formula	space group	case	functional	remark	result	experimental value
CsPaTe2Cl	P21/m	-	r²SCAN+rVV10	-	formation energy relative to the convex hull 22 meV per atom; cohesive energy 4.34 eV/atom; volumetric mass density 5.47 g/cc; DFT+SOC formation energy -1.545 eV/atom	-
PtSe	P42/m	-	HSE06 hybrid DFT	-	calculated minimum direct energy gap 1.17 eV; bandgap calculated with spin–orbit coupling (SOC) 0.97 eV; calculated minimum direct band gap with spin-orbit coupling 1.01 eV	-
Sr5Br8Cl2	P4/n	-	r²SCAN+rVV10 shifted to the HSE06 gap	-	real part of the refractive index at 589 nm with the electric field perpendicular to c 1.86; index of refraction for c-polarized light (589 nm) 1.85	-
titanium trisulfide	P21/m	-	SCAN+rVV10	-	calculated widest DOS gap near the Fermi level EF 0.497 eV; calculated E_gap (HOMO-LUMO) 0.497 eV	band gap 1.3 eV
Cs3K(TeO3)2	P-3m1	-	r²SCAN+rVV10	-	oxygen electric field gradient (Vzz) 10.7 ×10²¹ V/m²; (Vxx − Vyy)/Vzz at the O site 0.16; unsigned quadrupole coupling constant (QCC) of O 6.61 MHz; highest NQR transition frequency for O 1.97 MHz	-
C10H10Cl2N2Pd	C2/c	-	r²SCAN+rVV10	-	N 2p PDOS per atom integrated over occupied states 3.5; occupied N 2p band centre relative to the VBM -5.41 eV; H 1s PDOS per atom integrated over occupied states 0.7; occupied H 1s band centre relative to the VBM -6.13 eV; Pd 4d PDOS per atom integrated over occupied states 8.7; occupied Pd 4d band centre relative to the VBM -1.52 eV	-
C5H5Br5	P21/c	at p = 8 GPa	PET-OMAD-S+D3(BJ) (machine-learned potential)	without LO-TO splitting	maximum zone-center phonon frequency (no LO-TO splitting) 3066 cm^-1	-
MgZr3NiIr2Al2	Amm2	-	r2SCAN meta-GGA	-	ε″ (interband, 3 eV) 15; ε″ (interband, 5 eV) 8.5	-
K3In2P3	Cmcm	-	r²SCAN+rVV10	-	calculated electronic band gap 1.5 eV	-
PuZrH4	P4/mmm	-	r2SCAN meta-GGA	-	DOS at EF with SOC 0.29 per eV per atom	-
Mo2WTiSi4	Pmm2	-	r²SCAN+SOC	doubtful: it includes the strain energy of another functional's geometry	E_f -0.2 eV/atom	-
NiNa2CuO4	P2/m	-	HSE06 hybrid DFT	-	total magnetic moment per atom 0.4 μ_B/atom	-